Calculated properties

| compound | space group | method | result |
|---|---|---|---|
| magnesium iridium boride Mg8Ir4B | Fd-3m | DFT (r2SCAN) | distance between the nearest iridium and boron atoms 2.05 angstrom; distance between the nearest magnesium and boron atoms 2.63 angstrom; distance between the nearest magnesium and iridium atoms 2.70 angstrom |
| CrRh2S4 | Fd-3m | DFT (r2SCAN) | ΔE_f -0.6 eV atom⁻¹ |
| Ba8NiAu2Zn intermetallic | P2/m | DFT (r2SCAN) | Zn spin moment magnitude (with SOC) 0.16 μB; total spin moment (SOC included) 0.36 μB per formula unit |
| AsCrO4 | I4_1md | hybrid DFT (HSE06) | total magnetic moment per atom 0.0 μ_B/atom |